{"formula": "MnF4", "sg": "C2/c", "xc": "r2SCAN+U+rVV10", "hole mass (at 16° from the normal to the bc plane) [m_e]": 8.7, "hole mass (along b) [m_e]": 18}
{"formula": "CsC₆HO₄Cl₂·2H₂O", "sg": "P2₁/c, No. 14", "xc": "r2SCAN+rVV10", "hole mass (along b) [m_e]": 9.1, "hole mass (at 24° from [101]) [m_e]": 32}
{"formula": "C₁₁H₁₂O₃", "sg": "P2₁, No. 4", "xc": "r2SCAN+rVV10", "hole mass (normal to the bc plane) [m_e]": 7.9}
{"formula": "C₇H₁₂Li₂O₁₁S", "sg": "P1̄, No. 2", "xc": "r2SCAN+rVV10", "hole mass (at 3° from [110]) [m_e]": 11}
{"formula": "V₂O₅", "sg": "Pbam, No. 55", "xc": "DFT (r2SCAN)", "hole mass (along b) [m_e]": 1.3, "hole mass (along c) [m_e]": 4.2, "hole mass (along a) [m_e]": 7.2}
{"formula": "NiGeTeO6", "sg": "P-31c", "xc": "r2SCAN+U", "hole mass (in the ab plane) [m_e]": 8.1, "hole mass (along c) [m_e]": 1.4}
{"formula": "Sc2Hf2O7", "sg": "C2/m", "xc": "DFT (r2SCAN)", "hole mass (along [10−1]) [m_e]": 1.7, "hole mass (along b) [m_e]": 4.0, "hole mass (at 12° from [101]) [m_e]": 8.4}
{"formula": "Tb3OsO7", "sg": "Cmcm", "xc": "DFT (r2SCAN)", "hole mass (along b) [m_e]": 5.5, "hole mass (along a) [m_e]": 11, "hole mass (along c) [m_e]": 43}
{"formula": "CsVMoO₆", "sg": "P3, No. 143", "xc": "DFT (r2SCAN)", "hole mass (in the ab plane) [m_e]": 4.5, "hole mass (along c) [m_e]": 4.3}
{"formula": "GaIF", "sg": "P1̄, No. 2", "xc": "r2SCAN+rVV10", "hole mass (at 5° from b) [m_e]": 0.65, "hole mass (at 19° from the normal to the bc plane) [m_e]": 4.6, "hole mass (at 16° from the normal to the ab plane) [m_e]": 9.7}
{"formula": "LuMoO₄Br", "sg": "P1̄, No. 2", "xc": "DFT (r2SCAN)", "hole mass (along a) [m_e]": 0.39}
{"formula": "Ba₃Sr₅MnTi₇O₂₄", "sg": "Cm, No. 8", "xc": "r2SCAN+U", "hole mass (along b) [m_e]": 1.7, "hole mass (along a) [m_e]": 1.7, "hole mass (along c) [m_e]": 3.2}
{"formula": "MgScAlS₄", "sg": "Imma, No. 74", "xc": "DFT (r2SCAN)", "hole mass (along a) [m_e]": 0.76, "hole mass (along c) [m_e]": 1.0, "hole mass (along b) [m_e]": 1.8}
{"formula": "SrCa₂FeH₈", "sg": "P3̄m1, No. 164", "xc": "DFT (r2SCAN)", "hole mass (in the ab plane) [m_e]": 35, "hole mass (along c) [m_e]": 12}
{"formula": "Sr₃SnCl₈", "sg": "I4/mmm, No. 139", "xc": "r2SCAN+rVV10", "hole mass (in the ab plane) [m_e]": 1.1, "hole mass (along c) [m_e]": 17}
{"formula": "NaGeBr₃", "sg": "R3c, No. 161", "xc": "r2SCAN+rVV10", "hole mass (in the ab plane) [m_e]": 0.44, "hole mass (along c) [m_e]": 0.39}